First-principles data

α-Ti3SiC2 / r²SCAN / (ρλ)_max (worst transport axis) 15.5 ×10⁻¹⁶ Ω m²
NbIr5Al4 [P4/mmm, #123] / r²SCAN / (ρλ)_max (worst transport axis) 21.3 ×10⁻¹⁶ Ω m²